Calculated properties

formula; symmetry; method; result
SiZr3O8; Pmm2; LDA; "cell volume V 124.3 Å³; number of formula units Z 1; volume per atom 10.36 Å³"
SnSSe; C2/c; rVV10; cell volume V (24 atoms) 608.4 Å³
alpha-Ca; -; optB86b-vdW; cell volume V (4 atoms) 162.3 Å³
CaCN2; R-3m, #166; PBE; cell volume V (hexagonal axes, Z = 3) 178.3 Å³
L12 Cu3Au; -; r2SCAN+rVV10; cell volume V (4 atoms) 51.32 Å³
Ni3Te2Se4; C2/m, #12; SevenNet-l3i5 (machine-learned potential); cell volume V (Z = 2) 351.2 Å³
Pd; Fm-3m; rev-vdW-DF2; "cell volume V 60.08 Å³; number of atoms in the cell 4"
SrCaBN2Cl; Pnma, #62; r2SCAN; "cell volume V 436.8 Å³; number of atoms in the cell 24"